Computed values

Calculations on Ti4V2C3 in No. 157 with SevenNet-l3i5 (machine-learned potential) yield a softest optical mode frequency at q = 0 (negative if unstable) of 202.7 cm-1.
With r2SCAN+rVV10, we obtain for β-GeTe a C11 of 169 GPa, a C12 of -3.0 GPa and a C44 of 31.4 GPa.
Calculations on Ba2CaCu2 in No. 127 with r²SCAN yield a Ba 5d projected DOS at the Fermi level (states/eV per Ba atom) of 0.72, a Ca 3d projected DOS at the Fermi level (states/eV per Ca atom) of 0.48 and a Cu 3d projected DOS at the Fermi level (states/eV per Cu atom) of 0.038.
Calculations on NiPdSi2 in Pmc21 with PBEsol+DMFT at 600 K with a fixed double counting, paramagnetic yield a paramagnetic DMFT band gap of 0.0 eV, a DMFT mass renormalization of 1.08, a DMFT Sommerfeld coefficient per mole of formula units of 2.3 mJ/(mol K²), a largest instantaneous local magnetic moment along one axis from DMFT of 0.97 μ_B and a largest screened local moment along one axis from paramagnetic DMFT of 0.01 μ_B.
In experiments on undoped LaVO3 (perovskite, Pnma), the optical gap is 1.0 eV (approximate value). Calculations on P substituting for O (P_O) (5-fold site) in orthorhombic perovskite LaVO3 (sublattice concentration 1/24) with HSE (remark: not the ground state) yield a calculated largest energy gap near the Fermi level of 1.706 eV, a calculated energy separation between the highest filled and lowest empty states of 1.706 eV, a net μ_spin per cell of 15 μ_B and a largest local magnetic moment (spin contribution) of 1.631 μ_B.
With r²SCAN, we obtain for Ba6CuAu in No. 163 a shear modulus G of 7.6 GPa, a tensile modulus of 19.0 GPa, a Poisson's ratio ν of 0.24, a crystal density of 4.23 g/cm3, a bulk modulus under hydrostatic loading of 12.4 GPa and a universal elastic anisotropy index of 0.02.
In the lab, Na3PO4 (tetragonal, P-421c) shows a formation enthalpy of -1917 kJ/mol (298 K). Calculations on Na3PO4 in No. 31 with r²SCAN yield a formation energy from the elements of -2.4 eV/atom.
Calculations on Rb2Na2Pb4SbAs3 in Cm with GGA-PBEsol yield a volume of 32 Å3/atom.
With r2SCAN+rVV10 shifted to the HSE06 gap, we obtain for K2NpS4 in No. 139 a zero-frequency electronic refractive index of 2.75, a high-frequency relative permittivity of 7.56, a refractive index at 589 nm of 2.06, a static electronic birefringence of 0.266, a Δn(589 nm) of 0.913 and an optical absorption edge at 1 μm⁻¹ (direct transitions only) of 1.31 eV.
Calculations on a Li-site vacancy (V_Li) in Cs3LiTi7O16 in No. 1 with r2SCAN with HSE06 band edges (remark: further charges may be stable) yield a trap level E_t − E_v (3+/0) of 0.76 eV, a trap depth E_c − E_t (3+/0) of 3.80 eV, a trap level E_t − E_v (0/-) of 1.01 eV and a trap depth E_c − E_t (0/-) of 3.55 eV.
Calculations on Ca2LaGeN in P4/mmm with r²SCAN yield a reflectivity (450 nm) of 39 %, a reflectivity (550 nm) of 36 %, a reflectivity (633 nm) of 35 % and a reflectivity (650 nm) of 35 %.
Calculations on a (1-11)-oriented C16H12NiO12 surface in No. 2 (outermost layer H2O (out of H2O2), subsurface a half-occupied layer of H, O (out of H2O2) and H2O) with r2SCAN+rVV10 yield a directionally averaged tensile surface stress of 0.2 N/m.